| Crystal | Space group | Method | Remark | Result |
|---|---|---|---|---|
| VZr2NaF11 | C2/m | r2SCAN+U | - | elastic constant C44 28.8 GPa; elastic constant C55 55.5 GPa; elastic constant C66 11.4 GPa; elastic constant C15 29.2 GPa; elastic constant C25 -21.5 GPa; elastic constant C35 -50.5 GPa |
| CoN2Se2 | C2/m | r2SCAN+rVV10 | elastically unstable | elastic constant C11 75.6 GPa; elastic constant C12 28.3 GPa; elastic constant C13 6.8 GPa; elastic constant C22 75.4 GPa; elastic constant C23 6.0 GPa; elastic constant C33 17.1 GPa |
| NbMnCa2O6 | P21/c | r2SCAN+U | - | elastic constant C11 266 GPa; elastic constant C12 125 GPa; elastic constant C13 91.1 GPa; elastic constant C22 274 GPa; elastic constant C23 93.8 GPa; elastic constant C33 357 GPa |
| Zr5Ge3P | P63/mcm | DFT (r2SCAN) | - | elastic constant C11 278 GPa; elastic constant C12 75.5 GPa; elastic constant C13 77.6 GPa; elastic constant C33 192 GPa; elastic constant C44 87.1 GPa |
| Ir4Sr7O15 | P21 | DFT (r2SCAN) | - | elastic constant C11 231 GPa; elastic constant C12 84.2 GPa; elastic constant C13 89.8 GPa; elastic constant C22 186 GPa; elastic constant C23 82.3 GPa; elastic constant C33 189 GPa |
| calcium pyrotantalate | C2/m | DFT (r2SCAN) | - | elastic constant C44 37.5 GPa; elastic constant C55 44.7 GPa; elastic constant C66 32.3 GPa; elastic constant C15 -17.0 GPa; elastic constant C25 16.8 GPa; elastic constant C35 -2.4 GPa |
| Ca2MoO4 | Pbca | r2SCAN+U | - | elastic constant C44 65.7 GPa; elastic constant C55 63.4 GPa; elastic constant C66 82.0 GPa |
| Sn3Ir2Hf3 | P-62m | DFT (r2SCAN) | - | elastic constant C11 233 GPa; elastic constant C12 109 GPa; elastic constant C13 114 GPa; elastic constant C33 195 GPa; elastic constant C44 76.5 GPa |
| Ga2MnSbO8 | Cmmm | r2SCAN+U | - | elastic constant C44 99.2 GPa; elastic constant C55 109 GPa; elastic constant C66 43.3 GPa |
| CuAg3F6 | P21/c | DFT (r2SCAN) | - | elastic constant C46 -3.4 GPa |
| B2S2O9 | C2 | r2SCAN+rVV10 | - | elastic constant C46 -11.9 GPa |
| Sn2Ga4La3 | C2/m | DFT (r2SCAN) | - | elastic constant C44 38.4 GPa; elastic constant C55 35.2 GPa; elastic constant C66 71.2 GPa; elastic constant C15 -8.6 GPa; elastic constant C25 -1.1 GPa; elastic constant C35 -18.4 GPa |
| tetraphosphorus trisulfide | Pnma | r2SCAN+rVV10 | - | elastic constant C11 21.1 GPa; elastic constant C12 5.6 GPa; elastic constant C13 7.6 GPa; elastic constant C22 18.5 GPa; elastic constant C23 5.4 GPa; elastic constant C33 19.6 GPa |
| Zn4La3Ge2 | C2/m | DFT (r2SCAN) | - | elastic constant C44 49.9 GPa; elastic constant C55 27.4 GPa; elastic constant C66 56.2 GPa; elastic constant C15 -12.9 GPa; elastic constant C25 6.1 GPa; elastic constant C35 -10.9 GPa |
| ordered TiFeRhIn0.5Al0.5 | P-4m2 | DFT (r2SCAN) | - | elastic constant C11 275 GPa; elastic constant C12 64.8 GPa; elastic constant C13 131 GPa; elastic constant C33 227 GPa; elastic constant C44 94.2 GPa; elastic constant C66 42.3 GPa |
| Sr3AsP | P21/c | r2SCAN+rVV10 | - | elastic constant C44 22.0 GPa; elastic constant C55 16.5 GPa; elastic constant C66 20.8 GPa; elastic constant C15 0.9 GPa; elastic constant C25 -1.8 GPa; elastic constant C35 -3.5 GPa |
| CoScB2 | Pnma | DFT (r2SCAN) | - | elastic constant C44 182 GPa; elastic constant C55 146 GPa; elastic constant C66 131 GPa |
| Mg2Sc3CrS8 | R-3m | DFT (r2SCAN) | - | elastic constant C11 126 GPa; elastic constant C12 59.2 GPa; elastic constant C13 48.9 GPa; elastic constant C33 130 GPa; elastic constant C44 25.0 GPa; elastic constant C14 9.5 GPa |
| Y3LaB24 | P4/mmm | DFT (r2SCAN) | - | elastic constant C11 487 GPa; elastic constant C12 26.1 GPa; elastic constant C13 25.2 GPa; elastic constant C33 480 GPa; elastic constant C44 47.9 GPa; elastic constant C66 56.1 GPa |
| Y8Ni2S | C2/m | DFT (r2SCAN) | - | elastic constant C11 88.0 GPa; elastic constant C12 24.8 GPa; elastic constant C13 33.0 GPa; elastic constant C22 109 GPa; elastic constant C23 41.6 GPa; elastic constant C33 73.2 GPa |
| GaPd4Y2Ge3 | P-4m2 | DFT (r2SCAN) | - | elastic constant C11 172 GPa; elastic constant C12 83.8 GPa; elastic constant C13 116 GPa; elastic constant C33 171 GPa; elastic constant C44 44.2 GPa; elastic constant C66 29.7 GPa |
| MnAg2F5 | C2/c | r2SCAN+U | - | elastic constant C44 18.2 GPa; elastic constant C55 20.8 GPa; elastic constant C66 8.7 GPa; elastic constant C15 1.7 GPa; elastic constant C25 -13.1 GPa; elastic constant C35 -17.7 GPa |
| C2H6CsF2Ga | C2/c | r2SCAN+rVV10 | - | elastic constant C11 17.8 GPa; elastic constant C12 5.9 GPa; elastic constant C13 6.6 GPa; elastic constant C22 17.5 GPa; elastic constant C23 5.0 GPa; elastic constant C33 33.9 GPa |
| SnNbTi | Cmcm | DFT (r2SCAN) | - | elastic constant C44 59.7 GPa; elastic constant C55 90.4 GPa; elastic constant C66 59.9 GPa |
| LiAlAs2O7 | C2 | DFT (r2SCAN) | - | elastic constant C46 23.2 GPa |
| InAu3Mg4Sr2 | P-4m2 | DFT (r2SCAN) | - | elastic constant C11 63.4 GPa; elastic constant C12 35.6 GPa; elastic constant C13 47.0 GPa; elastic constant C33 71.9 GPa; elastic constant C44 9.3 GPa; elastic constant C66 15.1 GPa |
| Pt4YCa | F-43m | DFT (r2SCAN) | - | elastic constant C11 231 GPa; elastic constant C12 131 GPa; elastic constant C44 83.0 GPa |
| TiSnB2O6 | R-3 | DFT (r2SCAN) | - | elastic constant C11 282 GPa; elastic constant C12 83.0 GPa; elastic constant C13 84.3 GPa; elastic constant C33 120 GPa; elastic constant C44 36.5 GPa; elastic constant C14 15.1 GPa |
| OsZrP | Pnma | DFT (r2SCAN) | - | elastic constant C11 379 GPa; elastic constant C12 171 GPa; elastic constant C13 157 GPa; elastic constant C22 364 GPa; elastic constant C23 174 GPa; elastic constant C33 428 GPa |
| SnCo2La2GeC | Cm | DFT (r2SCAN) | - | elastic constant C11 102 GPa; elastic constant C12 69.1 GPa; elastic constant C13 52.5 GPa; elastic constant C22 194 GPa; elastic constant C23 59.8 GPa; elastic constant C33 152 GPa |
| BaMg2AgSi | I4mm | DFT (r2SCAN) | - | elastic constant C11 90.1 GPa; elastic constant C12 18.6 GPa; elastic constant C13 33.4 GPa; elastic constant C33 68.1 GPa; elastic constant C44 30.1 GPa; elastic constant C66 24.4 GPa |
| Sr16V8O31 | P1 | r2SCAN+U | - | elastic constant C44 81.0 GPa; elastic constant C55 68.9 GPa; elastic constant C66 70.5 GPa; elastic constant C14 -1.4 GPa; elastic constant C15 3.6 GPa; elastic constant C16 3.2 GPa |